DFT results

Task: estimate the r2SCAN result for HfTiB$_{4}$ (P6/mmm).
Answer: magnetic moment per formula unit 0.00 μB

Q: What does r2SCAN give for SrCu$_{6}$As$_{4}$ (I4/mmm)?
A: The magnetic moment per formula unit is 0.00 μB.

Q: What does rMS-RPBEl give for La$_{4}$Al$_{3}$FeC$_{4}$N$_{4}$ (I$\bar{4}$2m) (remark: another spin order may be lower)?
A: The magnetic moment per formula unit is 1.72 μB.

Q: What does r2SCAN give for chalcopyrite AgAlS$_{2}$?
A: The magnetic moment per formula unit is 0.00 μB.

Task: estimate the PBE+U result for LiV$_{2}$O$_{2}$F$_{3}$ (Cc) (remark: other calculations of this phase find no net moment).
Answer: magnetic moment per formula unit 4.0 μB

Task: estimate the LDA result for Fe$_{2}$CoNi (Pmmm).
Answer: magnetic moment per formula unit 4.57 μB

Q: What does r2SCAN give for ScIrCoSn (F$\bar{4}$3m) (remark: other calculations of this phase find no net moment)?
A: The magnetic moment per formula unit is 1.06 μB.

Task: estimate the r2SCAN result for BiVO$_{4}$ (P4/nbm).
Answer: magnetic moment per formula unit 0.00 μB